* Cs2SeCl4 (space group I4/mmm): r2SCAN+rVV10 electron density of states mass 4.5 m_e, effective density of conduction states at 300 K 2.4e+20 per cm³, distance to the next conduction band 0.50 eV, hole mass 26 m_e, hole density of states mass 21 m_e, effective density of valence states at 300 K 2.5e+21 per cm³
* Lu3TaO7 (space group C2221): r2SCAN meta-GGA electron density of states mass 1.9 m_e, effective density of conduction states at 300 K 6.4e+19 per cm³, distance to the next conduction band 0.08 eV, hole mass 1.9 m_e, hole density of states mass 2.0 m_e, effective density of valence states at 300 K 7.2e+19 per cm³
* orthorhombic Ba$_{2}$FeInO$_{5}$ (space group Cmc2$_{1}$): r2SCAN+U electron density of states mass 0.76 m_e, effective density of conduction states at 300 K 1.7e+19 per cm³, distance to the next conduction band of its spin 0.05 eV, hole mass 11 m_e, hole density of states mass 13 m_e, effective density of valence states at 300 K 1.2e+21 per cm³
* monoclinic Ba$_{2}$S$_{6}$Tl$_{3}$U (space group C2/m): r2SCAN+rVV10 electron density of states mass 7.7 m_e, effective density of conduction states at 300 K 5.3e+20 per cm³, distance to the next conduction band of its spin 0.02 eV, hole density of states mass 20 m_e, effective density of valence states at 300 K 2.2e+21 per cm³, distance to the next valence band of its spin 0.26 eV